First-principles data

Compound  Symmetry  Method  Remark  Result
CdYGe  P6_3/mmc  PET-OMat-S (machine-learned potential)  -  unit cell volume (Z = 2) 134.9 Å³; volume per atom 22.49 Å³
Cr3Mn3Zn2C2  P4mm  PBEsol  doubtful  unit cell volume (Z = 1) 109.0 Å³